Formula, Space group, Method, Result, experimental value
Cu9K2S8, "Immm, orthorhombic", DFT-r2SCAN, density 4.44 g/cm³; energy above competing phases 12 meV/atom; cohesive energy 3.67 eV/atom; states at Fermi level 0.54 per eV per atom, -
Au6Cu3Mg, "P4/mmm, tetragonal", DFT-r2SCAN, density 14.87 g/cm³; energy above competing phases 5 meV/atom; cohesive energy 3.58 eV/atom; states at Fermi level 0.29 per eV per atom, -
NaOH·2H2O, "P4mm, tetragonal", r2SCAN+rVV10, density 1.71 g/cm³; energy above competing phases 29 meV/atom; cohesive energy 3.57 eV/atom, -
MgLiCl3, "C2/m, monoclinic", r2SCAN+rVV10, density 2.28 g/cm³; energy above competing phases 18 meV/atom; cohesive energy 3.64 eV/atom, -
Mn2La4P2O5, "P-4m2, tetragonal", DFT-r2SCAN, density 5.61 g/cm³; energy above competing phases 49 meV/atom; cohesive energy 6.06 eV/atom, -
AlZr3N, "Cmcm, orthorhombic", r2SCAN+rVV10, density 6.01 g/cm³; energy above competing phases -44 meV/atom; cohesive energy 6.42 eV/atom; states at Fermi level 0.51 per eV per atom, -
Pt2PdCs2O4, "C2/m, monoclinic", r2SCAN+rVV10, density 7.55 g/cm³; energy above competing phases 106 meV/atom; cohesive energy 4.19 eV/atom, -
Cs5I4Br, R-3m, r2SCAN+rVV10, density 4.60 g/cm³; energy above competing phases 9 meV/atom; cohesive energy 2.96 eV/atom, -
RbBiO3, Pm-3m, DFT-r2SCAN, density 7.43 g/cm³; energy above competing phases 86 meV/atom; cohesive energy 3.49 eV/atom; states at Fermi level 0.45 per eV per atom, -
Fe6Ni2N, I4/mmm, DFT-PBE, density 7.87 g/cm³; energy above competing phases 43 meV/atom; cohesive energy 4.93 eV/atom; states at Fermi level 1.00 per eV per atom, -
HfNaF5, "C2/c, monoclinic", DFT-r2SCAN, density 4.30 g/cm³; energy above competing phases 79 meV/atom; cohesive energy 5.43 eV/atom, -
Pb6MgPr, "Fm-3m, cubic", DFT-r2SCAN, density 9.94 g/cm³; states at Fermi level 0.75 per eV per atom, -
Sm2O3, R-3c, DFT-HSE06, density 7.32 g/cm³; energy above competing phases 55 meV/atom, Sm2O3 (phase not stated): density 7400 kg/m³
AuAgCs2Cl6, "I4/mmm, tetragonal", optB86b-vdW, density 4.51 g/cm³; energy above competing phases -12 meV/atom, -
TiK2S3, "C2/m, monoclinic", DFT-PBE, density 2.54 g/cm³; energy above competing phases 118 meV/atom; cohesive energy 3.97 eV/atom, -
ordered GaSb0.25P0.75, "P-43m, cubic", DFT-PBEsol, density 4.651 g/cm³; mean distance to the nearest neighbour 2.410 Å; lattice constant a 5.606 Å; mean distance from Sb to its 4 nearest neighbours 2.550 Å; mean distance from P to its 4 nearest neighbours 2.390 Å, -
FeOCl-type zirconium nitride iodide, -, vdW-DF-cx, density 5.36 g/cm³, "density 5.31 g/cm³ (FeOCl type, X-ray density, X-ray powder diffraction)"
H6O10SrS2, "R-3, rhombohedral", r2SCAN+rVV10, density 2.90 g/cm³; energy above competing phases 4 meV/atom; cohesive energy 4.25 eV/atom, -
Co3NiO4, "Pmn2_1, orthorhombic", r2SCAN+U, density 5.25 g/cm³; energy above competing phases 80 meV/atom, -
Mn3O6H, "Pmn2_1, orthorhombic", r2SCAN+U, density 4.88 g/cm³; energy above competing phases 28 meV/atom; states at Fermi level 0.17 per eV per atom, -
AlNiZr, "P-62m, hexagonal", DFT-PBEsol, density 6.29 g/cm³; states at Fermi level 0.40 per eV per atom, -
Rh7Zn4P6, Im-3m, DFT-r2SCAN, density 8.25 g/cm³; energy above competing phases 115 meV/atom; cohesive energy 4.33 eV/atom; states at Fermi level 0.23 per eV per atom, -
SrCa2, I4/mmm, DFT-r2SCAN, density 1.96 g/cm³; energy above competing phases 16 meV/atom; states at Fermi level 1.32 per eV per atom, -
Mg8O9H2, "C2/m, monoclinic", r2SCAN+rVV10, density 3.37 g/cm³; energy above competing phases 43 meV/atom; cohesive energy 5.05 eV/atom, -
AlMn2RbO6, "Cm, monoclinic", r2SCAN+rVV10, density 3.80 g/cm³; energy above competing phases 9 meV/atom; cohesive energy 5.29 eV/atom, -
Co2HfB2, "Fddd, orthorhombic", DFT-r2SCAN, density 9.79 g/cm³; energy above competing phases 239 meV/atom; cohesive energy 6.04 eV/atom; states at Fermi level 0.56 per eV per atom, -
wurtzite manganous oxide, "P6_3mc, hexagonal", r2SCAN+U, density 4.43 g/cm³, "MnO (manganosite, Fm-3m): density 5.364 g/cm³"
Li2Sr2Hg, I4/mmm, DFT-r2SCAN, density 4.06 g/cm³; energy above competing phases 8 meV/atom; cohesive energy 1.68 eV/atom; states at Fermi level 0.76 per eV per atom, -
cubic Sn2K2O3, -, DFT-r2SCAN, density 4.13 g/cm³; energy above competing phases -56 meV/atom; cohesive energy 3.98 eV/atom, "Sn2K2O3 (rhombohedral, R-3m): density 3.98 g/cm³"
SrLiAs, "P2_13, cubic", DFT-r2SCAN, density 3.43 g/cm³; energy above competing phases 95 meV/atom; cohesive energy 3.20 eV/atom, -
AuMn4Rb2As3, "P4/mmm, tetragonal", r2SCAN+rVV10, density 5.51 g/cm³; energy above competing phases 64 meV/atom; cohesive energy 3.34 eV/atom, -
AlTa2B6, "P6/mmm, hexagonal", DFT-r2SCAN, density 9.44 g/cm³; states at Fermi level 0.22 per eV per atom, -